DFT results

Formula & Space group & Case & Functional & Remark & Work function [eV] \\
\hline
AuCu4 & Immm & (010) surface, 5.3 Å film & GGA-PBEsol & doubtful: the k-mesh, or the interpolation on it, may be too coarse & 4.71 \\
Ca2Au2Pb & P4/mbm & (201) face & r²SCAN & - & 3.10 \\
YRu4Sn6 & I-42m & (001) face, 2 Sn termination above 2 Ru & r²SCAN & - & 4.75 \\
Mg2Rh5GeB2 & P4/mbm & (110) face, B termination above 2 Rh (out of MgRh2) and 2 Ge & r²SCAN & - & 5.03 \\
ThC & C2/m & (131) face & r²SCAN & - & 2.55 \\
VHf3NbC5 & Imm2 & (010) face, d_slab = 6.7 Å & MGGAC & - & 3.70 \\
ScPtGe & Pnma & (100) face, 2 Sc termination above PtGe & r²SCAN & - & 2.91 \\
Mn5As4 & P-43m & (100) face & r²SCAN & - & 4.41 \\